Q: What does PET-OMAD-S (machine-learned potential) give for MgAg2SnSe4 (I-42m)?
A: The unit cell volume (Z = 2) is 427.4 Å³.

Q: What does LDA give for As2 Cs3 Na2 Rb1 (P3m1)?
A: The cell volume V is 281.2 Å³ and the number of formula units Z is 1.

Q: What does r2SCAN give for CaHgIn (Pnma)?
A: The unit cell volume (12 atoms) is 310.3 Å³.

Q: What does vdW-DF3-opt2 give for β-NaFeO2-type lithium indium sulfide?
A: The unit-cell volume (Z = 4) is 362.1 Å³ and the volume per atom is 22.63 Å³.

Q: What does PET-OMAD-S (machine-learned potential) give for Au1 Y1 Zn1 (Pnma)?
A: The conventional cell volume is 237.3 Å³, the number of formula units Z is 4 and the volume per atom is 19.78 Å³.

Q: What does PBEsol give for Al2 As1 In1 P2 (P3m1)?
A: The unit cell volume (6 atoms) is 137.1 Å³.

Task: estimate the GFN1-xTB (tight binding) result for SnCSi10 (C222).
Answer: unit cell volume (24 atoms) 485.8 Å³ and volume per atom 20.24 Å³

Q: What does PBEsol give for Cd1 Cr1 O6 Sn1 Sr1 (F-43m)?
A: The unit cell volume (Z = 4) is 475.7 Å³.

Task: estimate the r2SCAN result for Ni5 Sc4 Zr1 (P4/mmm).
Answer: cell volume V (Z = 1) 158.4 Å³

Task: estimate the LDA result for C4 Ge1 Sn5 (Imm2).
Answer: unit-cell volume 342.5 Å³ and number of formula units Z 2

Task: estimate the SevenNet-0 (machine-learned potential) result for Al1 C1 Ga1 La1 Mn2 (P4mm).
Answer: unit cell volume (Z = 1) 90.80 Å³

Task: estimate the PET-OMat-S+D3(BJ) (machine-learned potential) result for Ca2SCl2 (R-3m).
Answer: cell volume (hexagonal axes, 15 atoms) 379.0 Å³

Task: estimate the r2SCAN result for Cu1 Zr2 (I4/mmm).
Answer: cell volume V 115.9 Å³, number of atoms in the cell 6 and volume per atom 19.32 Å³

Task: estimate the r2SCAN+rVV10 result for Al3 Co2 Zn1 (P4/mmm).
Answer: unit cell volume (Z = 1) 74.50 Å³

Task: estimate the MACE-MPA-0 (machine-learned potential) result for Ga5 Ru1 Y1 (P4/mmm).
Answer: unit-cell volume 132.3 Å³ and number of atoms in the cell 7

Task: estimate the r2SCAN result for Ga5 La1 Ni2 (Immm).
Answer: volume of the unit cell 269.0 Å³, number of atoms in the cell 16 and volume per atom 16.81 Å³

Q: What does WC give for Ba1 Cu1 F1 Te1 (P4/nmm)?
A: The volume of the unit cell (Z = 2) is 174.4 Å³ and the volume per atom is 21.80 Å³.

Q: What does PBEsol give for Tl3InGa2C3 (P-62m)?
A: The cell volume V is 168.9 Å³ and the number of formula units Z is 1.

Task: estimate the r2SCAN+rVV10 result for C3 Li4 (C2/m).
Answer: volume of the unit cell 135.1 Å³, number of formula units Z 2 and volume per atom 9.650 Å³

Task: estimate the PBE result for HfTi2SnO8 (Imm2).
Answer: cell volume (24 atoms) 280.1 Å³

Q: What does PBE give for Cd2 Mg1 O3 (P-3m1)?
A: The unit cell volume is 73.85 Å³ and the number of atoms in the cell is 6.

Q: What does PBE+U give for Al10 Eu1 Fe2 (Cmcm)?
A: The cell volume V (Z = 4) is 831.0 Å³ and the volume per atom is 15.98 Å³.

Task: estimate the PBEsol result for Ba4 Ni2 Zn1 (P-3m1).
Answer: unit cell volume (7 atoms) 250.4 Å³

Task: estimate the r2SCAN result for ZrIr3Al2 (P4/mmm).
Answer: unit-cell volume 88.74 Å³ and number of formula units Z 1

Q: What does optB88-vdW give for Cu2 Ga2 S5 (P-3m1)?
A: The unit-cell volume (9 atoms) is 174.1 Å³ and the volume per atom is 19.35 Å³.

Q: What does r2SCAN+U give for Eu2 F8 V1 (P-1)?
A: The unit cell volume is 158.0 Å³, the number of formula units Z is 1 and the volume per atom is 14.36 Å³.

Q: What does HSE06 give for Ge1 Hg1 Li2 S2 Te2 (Fmm2)?
A: The volume of the unit cell is 831.4 Å³ and the number of formula units Z is 4.

Q: What does r2SCAN give for HfW5N6 (P-6m2)?
A: The conventional cell volume is 124.3 Å³ and the number of formula units Z is 1.

Q: What does PET-OMat-S (machine-learned potential) give for Ni1 Pd4 (I4/mmm)?
A: The unit cell volume (10 atoms) is 144.6 Å³.

Task: estimate the r2SCAN+D3(BJ) result for Al1 As4 B1 Ga2 (Pmm2).
Answer: volume of the conventional unit cell (8 atoms) 192.3 Å³

Q: What does rev-vdW-DF2 give for H3 P1 Se4 (Cm)?
A: The cell volume is 356.3 Å³ and the number of atoms in the cell is 16.

Q: What does GFN1-xTB (tight binding) give for Al1 As1 Ga1 P1 (I212121)?
A: The unit cell volume is 355.2 Å³ and the number of formula units Z is 4.